Calculated properties

- ZnCaF4 (space group P4/mmm): SevenNet-0 (machine-learned potential) volume of the conventional unit cell (6 atoms) 74.29 Å³
- GaIn5P2Sb4 (space group Cm): PET-MAD-S 1.6 (machine-learned potential) volume of the conventional unit cell (Z = 2) 733.8 Å³, volume per atom 30.57 Å³
- InGa5As6 (space group P31m): HSE06 hybrid DFT volume of the conventional unit cell (Z = 1) 285.5 Å³, volume per atom 23.79 Å³
- Zr3GeO8 (space group I-42m): DFT (PBEsol) volume of the conventional unit cell (Z = 2) 262.3 Å³
- WC-type NbN: DFT (PBEsol) volume of the conventional unit cell (Z = 1) 21.32 Å³
- HfRb2Cl6 (space group R-3): DFT (PBEsol) volume of the conventional unit cell (hexagonal axes) 772.5 Å³, number of atoms in the cell 27, volume per atom 28.61 Å³
- Al4OsY2Ge2 (space group I4/mmm): r2SCAN meta-GGA volume of the conventional unit cell (18 atoms) 349.2 Å³
- MnBiPbO4 (space group Pbam): r2SCAN meta-GGA volume of the conventional unit cell (Z = 4) 454.4 Å³